DFT results

Formula, Space group, Theory, Cell volume (18 atoms) [Å³]
Ge2BiSbTe5, Cm, PET-OMat-S (machine-learned potential), 598.6